Computed values

C3 Cr1 Si1 Ta1 [P3m1], in the TaMoSiC<sub>3</sub> lattice
functional: r2SCAN meta-GGA
magnetic moment per atom: 0.43 μB per atom

Al1 Ni1 Pt6 [Fmmm]
functional: r2SCAN meta-GGA
magnetic moment per atom: 0.25 μB per atom

Re7 Si6 U4 [Im-3m]
functional: r2SCAN meta-GGA
magnetic moment per atom: 0.14 μB per atom

F7 K1 Mn2 [Cmmm]
functional: DFT-LDA
magnetic moment per atom: 0.80 μB per atom